DFT-PBEsol gives diamond-cubic germanium [Fd-3m] a volume of the unit cell of 184.0 Å³, a number of atoms in the cell of 8 and a volume per atom of 23.00 Å³.

DFT-PBE predicts that alpha-InCl [P213] has a volume of the unit cell (64 atoms) of 1999 Å³.

DFT-r2SCAN gives Sc3Rh2Ga4 [C2/m] a volume of the unit cell of 305.5 Å³ and a number of atoms in the cell of 18.

r2SCAN+rVV10 gives C8H14CaN4O8S2 [P-1] a volume of the unit cell (74 atoms) of 712.6 Å³.

r2SCAN+SOC predicts that Ti6Y2N [P-3m1] has a cell volume V of 170.3 Å³ and a number of atoms in the cell of 9.

DFT-PBEsol gives Cd4SeTeS2 [Amm2] a unit-cell volume of 441.7 Å³ and a number of atoms in the cell of 16.

DFT-PBEsol gives VWSi2 [Pm] a conventional cell volume of 378.0 Å³ and a number of formula units Z of 7.

DFT-r2SCAN gives anatase HfO2 [I41/amd] a unit-cell volume (Z = 4) of 168.1 Å³.